DFT results

La<sub>2</sub>PtRhZn<sub>4</sub> (Amm2) | DFT (r2SCAN) | plasma frequency 4.03 eV | Fermi velocity v<sub>F</sub> (rms) 5.23 ×10⁵ m/s | figure of merit ρ<sub>0λ</sub> 16.9 ×10⁻¹⁶ Ω m² | ω<sub>p</sub>,min 3.32 eV | largest principal value of ω<sub>p</sub> 4.90 eV | electrical resistivity times electron mean free path (ρ·λ) for transport along the best axis 11.5 ×10⁻¹⁶ Ω m²
NbPdSi (P2<sub>1</sub>/m) | DFT (r2SCAN) | plasma frequency 2.03 eV | Fermi velocity v<sub>F</sub> (rms) 2.20 ×10⁵ m/s | figure of merit ρ<sub>0λ</sub> 28.4 ×10⁻¹⁶ Ω m² | ω<sub>p</sub>,min 1.76 eV | largest principal value of ω<sub>p</sub> 2.20 eV | electrical resistivity times electron mean free path (ρ·λ) for transport along the best axis 23.3 ×10⁻¹⁶ Ω m²
Co<sub>2</sub>Fe (I4/mmm) | DFT (r2SCAN) | plasma frequency 7.08 eV | Fermi velocity v<sub>F</sub> (rms) 5.56 ×10⁵ m/s | figure of merit ρ<sub>0λ</sub> 6.86 ×10⁻¹⁶ Ω m² | ω<sub>p</sub>,min 6.45 eV | largest principal value of ω<sub>p</sub> 7.38 eV | electrical resistivity times electron mean free path (ρ·λ) for transport along the best axis 5.80 ×10⁻¹⁶ Ω m²
Co<sub>2</sub>Ni<sub>4</sub>Rh<sub>3</sub> (P-1) | DFT (r2SCAN) | plasma frequency 4.30 eV | Fermi velocity v<sub>F</sub> (rms) 3.08 ×10⁵ m/s | figure of merit ρ<sub>0λ</sub> 11.6 ×10⁻¹⁶ Ω m² | ω<sub>p</sub>,min 4.04 eV | largest principal value of ω<sub>p</sub> 4.52 eV | electrical resistivity times electron mean free path (ρ·λ) for transport along the best axis 10.8 ×10⁻¹⁶ Ω m²
RhTa<sub>6</sub>W (I4/mmm) | DFT (r2SCAN) | plasma frequency 5.35 eV | Fermi velocity v<sub>F</sub> (rms) 5.71 ×10⁵ m/s | figure of merit ρ<sub>0λ</sub> 11.0 ×10⁻¹⁶ Ω m² | ω<sub>p</sub>,min 4.17 eV | largest principal value of ω<sub>p</sub> 5.85 eV | electrical resistivity times electron mean free path (ρ·λ) for transport along the best axis 9.10 ×10⁻¹⁶ Ω m²
NiPt<sub>2</sub>Rh<sub>9</sub> (P4/mmm) | DFT (r2SCAN) | plasma frequency 6.42 eV | Fermi velocity v<sub>F</sub> (rms) 4.20 ×10⁵ m/s | figure of merit ρ<sub>0λ</sub> 5.52 ×10⁻¹⁶ Ω m² | ω<sub>p</sub>,min 5.82 eV | largest principal value of ω<sub>p</sub> 6.70 eV | electrical resistivity times electron mean free path (ρ·λ) for transport along the best axis 5.06 ×10⁻¹⁶ Ω m²
CuN<sub>4</sub>Ti<sub>6</sub> (Cmcm) | DFT (r2SCAN) | plasma frequency 2.63 eV | Fermi velocity v<sub>F</sub> (rms) 2.60 ×10⁵ m/s | figure of merit ρ<sub>0λ</sub> 20.0 ×10⁻¹⁶ Ω m² | ω<sub>p</sub>,min 2.35 eV | largest principal value of ω<sub>p</sub> 2.98 eV | electrical resistivity times electron mean free path (ρ·λ) for transport along the best axis 15.8 ×10⁻¹⁶ Ω m²
As<sub>3</sub>La<sub>8</sub>NSe<sub>4</sub> (R-3m) | r²SCAN+rVV10 | plasma frequency 3.07 eV | Fermi velocity v<sub>F</sub> (rms) 5.46 ×10⁵ m/s | figure of merit ρ<sub>0λ</sub> 29.8 ×10⁻¹⁶ Ω m² | ω<sub>p</sub>,min 2.91 eV | largest principal value of ω<sub>p</sub> 3.15 eV | electrical resistivity times electron mean free path (ρ·λ) for transport along the best axis 28.5 ×10⁻¹⁶ Ω m²
PbU (I4<sub>1</sub>/amd) | DFT (r2SCAN) | plasma frequency 2.86 eV | Fermi velocity v<sub>F</sub> (rms) 3.02 ×10⁵ m/s | figure of merit ρ<sub>0λ</sub> 19.6 ×10⁻¹⁶ Ω m² | ω<sub>p</sub>,min 2.71 eV | largest principal value of ω<sub>p</sub> 3.15 eV | electrical resistivity times electron mean free path (ρ·λ) for transport along the best axis 16.8 ×10⁻¹⁶ Ω m²
GaLa<sub>2</sub>Rh<sub>2</sub> (C2/c) | DFT (r2SCAN) | plasma frequency 2.32 eV | Fermi velocity v<sub>F</sub> (rms) 3.31 ×10⁵ m/s | figure of merit ρ<sub>0λ</sub> 33.3 ×10⁻¹⁶ Ω m² | ω<sub>p</sub>,min 2.18 eV | largest principal value of ω<sub>p</sub> 2.47 eV | electrical resistivity times electron mean free path (ρ·λ) for transport along the best axis 29.7 ×10⁻¹⁶ Ω m²
Au<sub>4</sub>HfPd<sub>7</sub> (P-1) | DFT (r2SCAN) | plasma frequency 4.60 eV | Fermi velocity v<sub>F</sub> (rms) 6.11 ×10⁵ m/s | figure of merit ρ<sub>0λ</sub> 15.3 ×10⁻¹⁶ Ω m² | ω<sub>p</sub>,min 3.82 eV | largest principal value of ω<sub>p</sub> 5.31 eV | electrical resistivity times electron mean free path (ρ·λ) for transport along the best axis 11.9 ×10⁻¹⁶ Ω m²
TaPd3Pt4 (I4/mmm) | DFT (r2SCAN) | plasma frequency 3.82 eV | Fermi velocity v<sub>F</sub> (rms) 3.87 ×10⁵ m/s | figure of merit ρ<sub>0λ</sub> 14.8 ×10⁻¹⁶ Ω m² | ω<sub>p</sub>,min 2.72 eV | largest principal value of ω<sub>p</sub> 4.27 eV | electrical resistivity times electron mean free path (ρ·λ) for transport along the best axis 12.1 ×10⁻¹⁶ Ω m²
HMoS (P2<sub>1</sub>/m) | r²SCAN+rVV10 | plasma frequency 3.05 eV | Fermi velocity v<sub>F</sub> (rms) 4.09 ×10⁵ m/s | figure of merit ρ<sub>0λ</sub> 24.0 ×10⁻¹⁶ Ω m² | ω<sub>p</sub>,min 0.93 eV | largest principal value of ω<sub>p</sub> 4.11 eV | electrical resistivity times electron mean free path (ρ·λ) for transport along the best axis 13.9 ×10⁻¹⁶ Ω m²
Al<sub>4</sub>CoU (P-62m) | DFT (r2SCAN) | plasma frequency 1.55 eV | Fermi velocity v<sub>F</sub> (rms) 1.67 ×10⁵ m/s | figure of merit ρ<sub>0λ</sub> 38.6 ×10⁻¹⁶ Ω m² | ω<sub>p</sub>,min 1.41 eV | largest principal value of ω<sub>p</sub> 1.82 eV | electrical resistivity times electron mean free path (ρ·λ) for transport along the best axis 28.2 ×10⁻¹⁶ Ω m²
Sr<sub>2</sub>Zn<sub>3</sub> (Cmcm) | DFT (r2SCAN) | plasma frequency 4.13 eV | Fermi velocity v<sub>F</sub> (rms) 4.76 ×10⁵ m/s | figure of merit ρ<sub>0λ</sub> 15.6 ×10⁻¹⁶ Ω m² | ω<sub>p</sub>,min 3.40 eV | largest principal value of ω<sub>p</sub> 4.69 eV | electrical resistivity times electron mean free path (ρ·λ) for transport along the best axis 12.5 ×10⁻¹⁶ Ω m²
Cu<sub>3</sub>Mn<sub>4</sub>S<sub>8</sub> (Cm) | DFT (r2SCAN) | plasma frequency 1.54 eV | Fermi velocity v<sub>F</sub> (rms) 2.64 ×10⁵ m/s | figure of merit ρ<sub>0λ</sub> 57.8 ×10⁻¹⁶ Ω m² | ω<sub>p</sub>,min 1.15 eV | largest principal value of ω<sub>p</sub> 1.88 eV | electrical resistivity times electron mean free path (ρ·λ) for transport along the best axis 41.4 ×10⁻¹⁶ Ω m²
BaPd<sub>5</sub>Si<sub>3</sub> (Cmcm) | DFT (r2SCAN) | plasma frequency 3.20 eV | Fermi velocity v<sub>F</sub> (rms) 4.42 ×10⁵ m/s | figure of merit ρ<sub>0λ</sub> 22.5 ×10⁻¹⁶ Ω m² | ω<sub>p</sub>,min 2.80 eV | largest principal value of ω<sub>p</sub> 3.78 eV | electrical resistivity times electron mean free path (ρ·λ) for transport along the best axis 17.2 ×10⁻¹⁶ Ω m²
MnNiRbS<sub>3</sub> (P2<sub>1</sub>/m) | DFT (r2SCAN) | plasma frequency 1.62 eV | Fermi velocity v<sub>F</sub> (rms) 3.35 ×10⁵ m/s | figure of merit ρ<sub>0λ</sub> 70.5 ×10⁻¹⁶ Ω m² | ω<sub>p</sub>,min 0.05 eV | largest principal value of ω<sub>p</sub> 2.80 eV | electrical resistivity times electron mean free path (ρ·λ) for transport along the best axis 24.3 ×10⁻¹⁶ Ω m²
IrSn<sub>3</sub>Y<sub>4</sub> (Pmm2) | DFT (r2SCAN) | plasma frequency 2.60 eV | Fermi velocity v<sub>F</sub> (rms) 3.21 ×10⁵ m/s | figure of merit ρ<sub>0λ</sub> 25.7 ×10⁻¹⁶ Ω m² | ω<sub>p</sub>,min 1.56 eV | largest principal value of ω<sub>p</sub> 3.26 eV | electrical resistivity times electron mean free path (ρ·λ) for transport along the best axis 18.9 ×10⁻¹⁶ Ω m²
CaSi<sub>3</sub>Sr<sub>4</sub> (I4/mcm) | DFT (r2SCAN) | plasma frequency 0.48 eV | Fermi velocity v<sub>F</sub> (rms) 1.82 ×10⁵ m/s | figure of merit ρ<sub>0λ</sub> 532 ×10⁻¹⁶ Ω m² | ω<sub>p</sub>,min 0.43 eV | largest principal value of ω<sub>p</sub> 0.50 eV | electrical resistivity times electron mean free path (ρ·λ) for transport along the best axis 475 ×10⁻¹⁶ Ω m²
Ca3Ir2Ge4 (C2/m) | DFT (r2SCAN) | plasma frequency 3.02 eV | Fermi velocity v<sub>F</sub> (rms) 4.07 ×10⁵ m/s | figure of merit ρ<sub>0λ</sub> 23.1 ×10⁻¹⁶ Ω m² | ω<sub>p</sub>,min 2.42 eV | largest principal value of ω<sub>p</sub> 3.37 eV | electrical resistivity times electron mean free path (ρ·λ) for transport along the best axis 19.5 ×10⁻¹⁶ Ω m²
Au<sub>8</sub>Ba<sub>3</sub>Bi<sub>3</sub> (C2/m) | r²SCAN+rVV10 | plasma frequency 2.97 eV | Fermi velocity v<sub>F</sub> (rms) 5.09 ×10⁵ m/s | figure of merit ρ<sub>0λ</sub> 30.2 ×10⁻¹⁶ Ω m² | ω<sub>p</sub>,min 2.23 eV | largest principal value of ω<sub>p</sub> 3.48 eV | electrical resistivity times electron mean free path (ρ·λ) for transport along the best axis 21.7 ×10⁻¹⁶ Ω m²
Au<sub>8</sub>GeMg<sub>2</sub> (Immm) | DFT (r2SCAN) | plasma frequency 6.17 eV | Fermi velocity v<sub>F</sub> (rms) 9.49 ×10⁵ m/s | figure of merit ρ<sub>0λ</sub> 12.8 ×10⁻¹⁶ Ω m² | ω<sub>p</sub>,min 5.65 eV | largest principal value of ω<sub>p</sub> 6.51 eV | electrical resistivity times electron mean free path (ρ·λ) for transport along the best axis 11.8 ×10⁻¹⁶ Ω m²
Ir9In5B4 (P-62m) | DFT (r2SCAN) | plasma frequency 3.68 eV | Fermi velocity v<sub>F</sub> (rms) 5.06 ×10⁵ m/s | figure of merit ρ<sub>0λ</sub> 19.5 ×10⁻¹⁶ Ω m² | ω<sub>p</sub>,min 3.56 eV | largest principal value of ω<sub>p</sub> 3.91 eV | electrical resistivity times electron mean free path (ρ·λ) for transport along the best axis 17.8 ×10⁻¹⁶ Ω m²